r2SCAN gives PaRuSbAs (P4/nmm, #129) a net magnetic moment of 0.00 μB/formula unit.